DFT results

Crystal, Space group, Theory, Result
HoSeO3Cl, Pnma, r2SCAN, hole effective mass along the a axis 2.6 m_0; hole mass parallel to the c-axis 3.9 m_0; mh* along b 8.2 m_0
C6H6ONBr, P21, r2SCAN+rVV10, hole effective mass at 3 degrees from the direction perpendicular to the ab plane 1.1 m_0; mh* along b 12 m_0; effective mass of holes at 3° to the a-axis 22 m_0
CoY6I10, P-1, r2SCAN+rVV10, hole mass parallel to the c-axis 0.80 m_0; hole effective mass at 16° from the a* axis 7.4 m_0; hole effective mass at 18° from [1−10] 13 m_0
OsTl3Cl7, Cm, r2SCAN+rVV10, effective mass of holes at 18° to the a-axis 1.6 m_0; hole effective mass at 18 degrees from the direction perpendicular to the ab plane 2.9 m_0; mh* along b 8.3 m_0